Sr2Ir4GeAs3 (space group P-4m2) by DFT (r2SCAN) → colour CIELAB (L*) 74, colour CIELAB (a*) 2, colour CIELAB (b*) 6, colour CIELAB (C*) 7
HgIn2HfBr6 (space group P1) by r²SCAN+rVV10 → volume 31 Å³/atom
Pd12PtIn3 (space group P4/mmm) by DFT (r2SCAN) → states at the Fermi level per eV per atom of its element (Pd 4d) 0.97, states at the Fermi level per eV per atom of its element (Pt 5d) 1.70, states at the Fermi level per eV per atom of its element (In 5s) 0.12, states at the Fermi level per eV per atom of its element (In 5p) 0.13
YbCd (space group Pm-3m), (110) surface, ending in YbCd over YbCd by DFT (r2SCAN) → outer atoms move out from slab middle (Cd) -0.10 Å, outer atoms move out from slab middle (Yb) 0.02 Å
GeAs2Te4 (space group R-3m) by HSE06 + spin-orbit coupling → electron effective mass 0.16 m_e
amorphous Al50Ca34B16 oxynitride with 38% N by r²SCAN+rVV10 (remark: a learned potential made the glass) → longitudinal speed of sound 6.91 km/s, transverse speed of sound 3.71 km/s
Ca10(PO4)6Se (space group P-3) by DFT (r2SCAN) → mean on site force constant (Ca) 119 N/m, mean on site force constant (P) 1021 N/m, mean on site force constant (O) 327 N/m, mean on site force constant (Se) 96 N/m
a-Al0.57Ca0.43O1.285 by r²SCAN+rVV10 (remark: a learned potential made the glass) → density 2.932 g/cm³, Young's modulus 96.080 GPa, mean coordination of the cations 4.942, mean bond length 2.094 Å, formation energy -3.276 eV/atom